Simulation summary

* orthorhombic Ti₃GeO₈ [C222, no. 21]: r2SCAN κL along a at 300 K (BTE, r2SCAN) 12.90 W/mK, phonon thermal conductivity along b at 300 K from r²SCAN Boltzmann transport calculations 8.87 W/mK, κL along c at 300 K (r2SCAN-BTE) 12.74 W/mK, thermal-conductivity-weighted median phonon mean free path at 300 K from r2SCAN BTE calculations 41.3 nm, isotopically pure average lattice thermal conductivity at 300 K (r2SCAN, BTE) 11.57 W/mK, τ_4ph⁻¹/τ_tot⁻¹ for heat-carrying modes (r2SCAN-BTE, T = 300 K) 6.3 %